{"compound": "carbon(111) (Fd-3m) on top of tungsten mononitride (0001) (P-6m2)", "method": "r²SCAN+rVV10", "remark": "an idealized interface; this method failed its lab check", "relaxed-ion inverse interface capacitance [m²/F]": -3.2, "additional equivalent oxide thickness (EOT) including ionic relaxation [Å]": -1.1}
{"compound": "trigonal Bi2Ge2S5", "space_group": "No. 164", "system": "n-type carriers", "method": "r²SCAN with spin–orbit coupling", "remark": "The undoped crystal's own electrons and holes change the coefficient by 10 μV/K or more up to 10¹⁹ per cm³ at 600 K and up to 10²⁰ at 900 K, and the second set's often at heavier doping and lower temperature too. Those values, of which some even have their sign reversed, hang on the gap, and on giving electrons and holes the same relaxation time. r2SCAN usually makes a gap too narrow. HSE06 gives these bands a gap of 0.62 eV", "peak relaxation-time-normalized power factor at 600 K with S at least 100 μV K⁻¹ in absolute value [×10¹⁰ W/(m K² s)]": 7.8}
{"compound": "tetragonal YRu2GeSi", "space_group": "No. 107", "method": "r2SCAN", "ρλ along the worst axis [×10⁻¹⁶ Ω m²]": 17.6}
{"compound": "tetragonal CrRh4CoAl2", "space_group": "No. 123", "method": "LDA", "E_form [eV atom⁻¹]": -0.44}
{"compound": "orthorhombic ZrAgInSn", "space_group": "No. 47", "method": "r2SCAN", "average partial charge on zirconium by Bader partitioning [e]": 1.27, "average partial charge on silver by Bader partitioning [e]": -0.55, "average partial charge on indium by Bader partitioning [e]": -0.19, "average partial charge on tin by Bader partitioning [e]": -0.54}
{"compound": "double perovskite Sr2GdNbO6", "system": "at 300 kelvin", "method": "r2SCAN", "intragrain lattice thermal conductivity along a for a grain size of 100 nm [W m⁻¹ K⁻¹]": 2.0, "phonon thermal conductivity in the b direction inside one 100 nm grain [W m⁻¹ K⁻¹]": 2.0, "intragrain lattice thermal conductivity along c for a grain size of 100 nm [W m⁻¹ K⁻¹]": 1.9}
{"compound": "trigonal BaPbOsO6", "space_group": "No. 149", "system": "neutral H interstitial, 27-atom supercell, referenced to the pure elements", "method": "PBEsol", "E_f [eV]": -1.19}
{"compound": "S50Si33Ge17 glass", "method": "r²SCAN+rVV10", "remark": "a learned potential made the glass", "cv (harmonic, 100 K) [kJ/(kg K)]": 0.294, "cv (harmonic, 150 K) [kJ/(kg K)]": 0.400, "cv (harmonic, 200 K) [kJ/(kg K)]": 0.474, "cv (harmonic, 250 K) [kJ/(kg K)]": 0.524, "cv (harmonic, 300 K) [kJ/(kg K)]": 0.558, "cv (harmonic, 400 K) [kJ/(kg K)]": 0.598}
{"compound": "tetragonal Fe3Pt12Ga", "space_group": "No. 123", "method": "r2SCAN", "Fe 3d PDOS per atom integrated over occupied states": 6.3, "centre of gravity of the occupied Fe 3d states with respect to the Fermi energy [eV]": -4.24, "Pt 5d PDOS per atom integrated over occupied states": 9.0, "centre of gravity of the occupied Pt 5d states with respect to the Fermi energy [eV]": -3.63, "Ga 4s PDOS per atom integrated over occupied states": 1.3, "centre of gravity of the occupied Ga 4s states with respect to the Fermi energy [eV]": -6.98}
{"compound": "cubic Sr2GeS4", "space_group": "No. 227", "method": "r2SCAN", "net spin moment [μ_B/atom]": 0.00}
{"compound": "Ti2O3", "space_group": "C2/m", "method": "HSE06", "largest unsigned sphere-projected magnetic moment among titanium sites [Bohr magnetons]": 0.64}
{"compound": "monoclinic Co2(OH)3Cl", "space_group": "No. 12", "method": "r²SCAN+U", "C46 [GPa]": 4.7}